Computed values

BaAg<sub>2</sub>SnSe<sub>4</sub> [I222], N<sub>Se</sub> defect, growth conditions giving the lowest defect formation energy
functional: r²SCAN+rVV10 with HSE06 band edges
formation energy with Fermi level at valence band top (charge 0): 3.39 eV
formation energy with Fermi level at valence band top (charge -1): 3.42 eV

Y<sub>4</sub>O<sub>4</sub>Se<sub>3</sub> [Amm2]
functional: r2SCAN
shear modulus: 37.2 GPa
Young's modulus: 98.8 GPa
Poisson ratio: 0.33
density: 5.50 g/cm³
hydrostatic bulk modulus: 94.7 GPa
universal anisotropy index: 5.0